Simulation summary

According to LDA, TiRuCuSn (space group I-4m2) has a unit cell volume (8 atoms) of 117.1 Å³.

At the MACE-MPA-0 (machine-learned potential) level, BaTiO3 (space group #38) shows a unit cell volume of 134.9 Å³ and a number of atoms in the cell of 10.